Calculated properties

Ti3NbNi2 (space group P4/mmm) | PET-OMat-S (machine-learned potential) | elastic constant C44 49.51 GPa | VRH Poisson's ratio 0.416
Na₄OBrI (space group #107) | SevenNet-l3i5 (machine-learned potential) | elastic constant C44 9.20 GPa | VRH Poisson's ratio 0.266 | polycrystalline P-wave velocity 3.418 km/s | transverse elastic wave velocity in the polycrystal 1.931 km/s | ΘD (elastic) 221.4 K
chromium silver mercury selenide (Cr₄AgHgSe₈) (space group #216) | DFT-PBEsol | elastic constant C44 19.46 GPa | max. atomic spin moment ms 2.832 μ_B | VRH Poisson's ratio 0.395 | polycrystalline P-wave velocity 3.953 km/s | transverse elastic wave velocity in the polycrystal 1.649 km/s | ΘD (elastic) 200.4 K
Ta-Mn-Fe compound Ta₃MnFe₂ (space group #123) | PET-OMat-S (machine-learned potential) | elastic constant C44 70.16 GPa | VRH Poisson's ratio 0.343 | polycrystalline P-wave velocity 4.792 km/s | transverse elastic wave velocity in the polycrystal 2.344 km/s | ΘD (elastic) 322.5 K
Mg₃GeTe₄ (space group #121) | SevenNet-0 (machine-learned potential) | elastic constant C44 8.70 GPa | VRH Poisson's ratio 0.401
CuGaGe3 (space group P3121) | PET-OMat-S (machine-learned potential) | elastic constant C44 20.83 GPa | highest Γ-point phonon frequency of the simulation cell 204.9 cm⁻¹ | mixing energy relative to CuGe₄ and CuGa₄ in the P3121 structure -6.753 meV per atom | VRH Poisson's ratio 0.337 | polycrystalline P-wave velocity 3.703 km/s | transverse elastic wave velocity in the polycrystal 1.838 km/s
silver copper aluminum sulfide (AgCuAl₂S₄) (space group #121) | PET-MAD-S 1.6 (machine-learned potential) | elastic constant C44 33.51 GPa | VRH Poisson's ratio 0.342 | polycrystalline P-wave velocity 5.465 km/s | transverse elastic wave velocity in the polycrystal 2.679 km/s | ΘD (elastic) 331.5 K
CaMnCl6 (space group R-3) | DFT (LDA) | elastic constant C44 22.35 GPa | max. atomic spin moment ms 2.619 μ_B | VRH Poisson's ratio 0.324 | polycrystalline P-wave velocity 4.652 km/s | transverse elastic wave velocity in the polycrystal 2.372 km/s | ΘD (elastic) 285.1 K
tin lead silicide (Sn₈PbSi) (space group #82) | GFN1-xTB (tight binding) | elastic constant C44 24.42 GPa | VRH Poisson's ratio 0.356 | polycrystalline P-wave velocity 3.773 km/s | transverse elastic wave velocity in the polycrystal 1.784 km/s | ΘD (elastic) 185.7 K
lithium strontium silver phosphide (LiSr₂AgP₂) (space group #187), constrained to the LiBa₂AgP₂ lattice | SOGGA11 | elastic constant C44 20.52 GPa | VRH Poisson's ratio 0.171 | polycrystalline P-wave velocity 4.083 km/s | transverse elastic wave velocity in the polycrystal 2.573 km/s | ΘD (elastic) 282.7 K
Mg-Au-Al compound Mg₄AuAl (space group #97) | EAM (force field) (remark: doubtful: it relaxed to a cell whose proportions differ from the given one's by over 8%) | elastic constant C44 25.97 GPa | VRH Poisson's ratio 0.404 | polycrystalline P-wave velocity 4.272 km/s | transverse elastic wave velocity in the polycrystal 1.716 km/s | ΘD (elastic) 209.4 K
Ti-Pt compound Ti₂Pt (space group #139) | PET-OMat-S (machine-learned potential) | elastic constant C44 82.21 GPa | highest Γ-point phonon frequency of the simulation cell 309.2 cm⁻¹ | VRH Poisson's ratio 0.326 | polycrystalline P-wave velocity 4.801 km/s | transverse elastic wave velocity in the polycrystal 2.440 km/s | ΘD (elastic) 322.8 K